We ran PBEsol on Ti6PdSn (space group Pm-3) and found that its wavenumber of the lowest-lying optical phonon at the Brillouin zone centre (negative if imaginary) is 120.1 cm⁻¹, its e-ph coupling constant is 0.533 and its mean free path of electrons at room temperature is 2.020 nm.